According to r2SCAN+rVV10, monoclinic C16H13N3O5 (P2_1) has a mean Bader charge (O) of -0.63 e.
According to r2SCAN, tetragonal YTa2Fe3 (P4/mmm) has a states at Fermi level with spin-orbit coupling of 0.46 per eV per atom and a cohesive energy with spin-orbit coupling of 5.43 eV/atom.
According to a calculation of effective masses (r2SCAN on HSE06's structure, without spin-orbit coupling), tetragonal LiGaO2 (I-42d) has a density-of-states mass of the electrons of 0.41 mₑ, a density-of-states mass of the holes of 6.69 mₑ, a mean hole mass of 2.32 mₑ, an electrons' least distance to the next band, among the states near their edge of 3.03 eV, an electron mass in the lightest direction of 0.39 mₑ and an electron mass in the heaviest direction of 0.43 mₑ.
According to r2SCAN, CaMgAu (P-62m) (remark: metallic, and in good metals electrons carry most of the heat) has a bulk over shear modulus of 2.41, a longitudinal sound speed of 3.69 km/s, a transverse sound speed of 1.91 km/s, a mean sound speed of 2.14 km/s, a Debye temperature of 222 K and a minimum lattice thermal conductivity of 0.51 W/(m K).
According to HSE06, p-type carriers in tetragonal HoOCl (P4/nmm) has a Seebeck coefficient at 600 K (doping 1e+18 per cm³) of 788 μV/K, a Seebeck coefficient at 600 K (doping 1e+19 per cm³) of 590 μV/K, a Seebeck coefficient at 600 K (doping 1e+20 per cm³) of 394 μV/K and a Seebeck coefficient at 600 K (doping 1e+21 per cm³) of 212 μV/K.
According to r2SCAN, monoclinic Mg2NiSi2 (C2/m) has a resistivity times mean free path along worst axis of 22.0 ×10⁻¹⁶ Ω m².
At the r2SCAN level, orthorhombic La2Pd4Zn3 (Cmce) shows an interband ε2 (0.5 eV) of 76, an interband ε2 (0.75 eV) of 59, an interband ε2 (1 eV) of 39, an interband ε2 (1.25 eV) of 29, an interband ε2 (1.5 eV) of 21 and an interband ε2 (2 eV) of 17.
At the r2SCAN shifted to the HSE06 gap level, monoclinic KNaHfS3 (C2/m) shows a refractive index at long wavelengths of 2.27, an electronic permittivity of 5.14, a refractive index at 589 nm of 2.41, a birefringence at long wavelengths of 0.101, a birefringence at 589 nm of 0.142 and a Abbe number of 12.